Compound, Space group, Method, Result
Ca2PuO6, Pnnm, DFT-r2SCAN, unit-cell volume 291.8 Å³; number of formula units Z 2
MgHgZn2O4, Pmm2, DFT-r2SCAN, volume of the conventional unit cell 104.0 Å³; number of formula units Z 1
monoclinic Ga₂AlZr₆N₃, C2/m, PET-OMat-S (machine-learned potential), unit cell volume 392.3 Å³; number of formula units Z 2
monoclinic Sn₃ZrS₈, Cm, PET-MAD-S 1.6+D3(BJ) (machine-learned potential), volume of the conventional unit cell (24 atoms) 551.7 Å³
FeSi-type ZrSb, -, TM, unit cell volume (Z = 4) 177.4 Å³
tetragonal Nb₅S₄, I4/m, DFT-r2SCAN, unit cell volume (Z = 2) 311.2 Å³
Cd3HgS4, Pmm2, DFT-PBEsol, cell volume 200.1 Å³; number of atoms in the cell 8
monoclinic Co₂Pt₂GeSi₃, Pm, PET-OMat-S (machine-learned potential), unit cell volume 110.8 Å³; number of formula units Z 1; volume per atom 13.85 Å³
orthorhombic PtCeSi₂, Cmcm, DFT-PBE, cell volume 302.4 Å³; number of atoms in the cell 16; volume per atom 18.90 Å³
monoclinic V₄Sr₄O₁₁, C2/c, DFT-HSE06, unit cell volume (76 atoms) 934.8 Å³
orthorhombic AlPtCoTa, Pmma, EAM (force field), cell volume V 118.9 Å³; number of formula units Z 2
orthorhombic MgAgPdPt, Pmmm, PET-OMAD-S (machine-learned potential), volume of the unit cell 61.69 Å³; number of formula units Z 1
Mg2Ge3O8, C2/m, MACE-MPA-0+D3(BJ) (machine-learned potential), unit-cell volume (26 atoms) 273.0 Å³
YNiGa2, Cmcm, DFT-r2SCAN, unit cell volume (Z = 4) 274.1 Å³
half-Heusler LuNiSb, F-43m, DFT-PBEsol, conventional cell volume (12 atoms) 235.7 Å³; volume per atom 19.64 Å³
kesterite CZTSe, I-4, DFT-PBEsol, unit-cell volume (Z = 2) 362.3 Å³; volume per atom 22.65 Å³